{"compound": "1L PtSe₂/1T-TaS₂", "method": "r2SCAN+rVV10", "unrelaxed work of separation [J/m²]": 0.297, "spacing [Å]": 3.23, "work function of the contact [eV]": 5.19, "change of vacuum level on adding the sheet [eV]": -0.0953}
{"compound": "1L GeS/Cu(111)", "method": "r2SCAN+rVV10", "unrelaxed work of separation [J/m²]": 1.08, "spacing [Å]": 2.30, "work function of the contact [eV]": 4.97, "change of vacuum level on adding the sheet [eV]": -0.590}
{"compound": "1L SnSe/Rh(110)", "method": "r2SCAN+rVV10", "remark": "the sheet didn't stay whole", "unrelaxed work of separation [J/m²]": 4.242, "spacing [Å]": 1.416, "work function of the contact [eV]": 4.521}
{"compound": "1L antimonene/ZrSiSe", "method": "r2SCAN+rVV10", "unrelaxed work of separation [J/m²]": 0.291, "spacing [Å]": 3.24, "work function of the contact [eV]": 4.92, "change of vacuum level on adding the sheet [eV]": -0.0388}
{"compound": "1L PbI₂/NbS₂", "method": "r2SCAN+rVV10", "unrelaxed work of separation [J/m²]": 0.209, "spacing [Å]": 3.42, "work function of the contact [eV]": 6.30, "change of vacuum level on adding the sheet [eV]": -0.232}
{"compound": "1L MoSi₂N₄/Rh(110)", "method": "r2SCAN+rVV10", "unrelaxed work of separation [J/m²]": 0.873, "spacing [Å]": 2.265, "work function of the contact [eV]": 4.539}
{"compound": "1L SnS/Cu(111)", "method": "r2SCAN+rVV10", "unrelaxed work of separation [J/m²]": 1.025, "spacing [Å]": 2.512, "work function of the contact [eV]": 4.986, "change of vacuum level on adding the sheet [eV]": -0.868}
{"compound": "1L PtSe₂/RuO₂(110)", "method": "r2SCAN+rVV10", "unrelaxed work of separation [J/m²]": 0.453, "spacing [Å]": 2.20, "work function of the contact [eV]": 5.46, "change of vacuum level on adding the sheet [eV]": -0.178}
{"compound": "1L α-In₂Se₃ (tetrahedral In down)/HfTe₂", "method": "r2SCAN+rVV10", "unrelaxed work of separation [J/m²]": 0.263, "spacing [Å]": 3.316, "work function of the contact [eV]": 4.880, "change of vacuum level on adding the sheet [eV]": 1.364}
{"compound": "1L InSe/Co(0001)", "method": "r2SCAN+rVV10", "unrelaxed work of separation [J/m²]": 0.923, "spacing [Å]": 2.327, "work function of the contact [eV]": 5.181, "change of vacuum level on adding the sheet [eV]": -0.755}
{"compound": "1L WSi₂N₄/Ti₂CCl₂", "method": "r2SCAN+rVV10", "unrelaxed work of separation [J/m²]": 0.286, "spacing [Å]": 3.291, "work function of the contact [eV]": 4.868, "change of vacuum level on adding the sheet [eV]": -0.017}
{"compound": "monolayer HfS2 on AuIn2(111)", "method": "r2SCAN+rVV10", "unrelaxed work of separation [J/m²]": 0.527, "spacing [Å]": 2.609, "work function of the contact [eV]": 4.199, "change of vacuum level on adding the sheet [eV]": 0.886}